Crystal, Symmetry, System, Method, Isotropic Eliashberg Tc [K]
ZrNb2C3, No. 71, -, isotropic Eliashberg theory in PBEsol, 6.0
ScGa, No. 221, spin-orbit: if heavy, isotropic Eliashberg theory in r2SCAN, 0.0
ordered Ga0.25Al0.75, No. 221, spin-orbit: if heavy, isotropic Eliashberg theory in r2SCAN, 1.9
VB, No. 141, spin-orbit: if heavy, isotropic Eliashberg theory in r2SCAN, 0.0